First-principles data

Compound; Space group; Case; Functional; Result
SrCa3Pt2; No. 26; -; r²SCAN; g(E_F) 0.32 per eV per atom
Rb2AgAsS4; No. 2; (010) facet, top layer Rb, then S, from the bulk band edges; HSE; surface ionization potential (IP) 4.60 eV
Cu3In; No. 194; -; GGA-PBEsol; mean atomic volume 13.7 A^3/atom
SrPtIrO6; No. 149; -; r²SCAN; "phonon cutoff frequency 687 cm^-1; mean phonon frequency 365 cm^-1; Debye temperature from the mean lattice vibrational frequency 699 K; largest phonon band gap 151 cm^-1; zero-point energy correction 67.8 meV per atom; gravimetric heat capacity at constant volume (298 K) 0.295 kJ/(kg K)"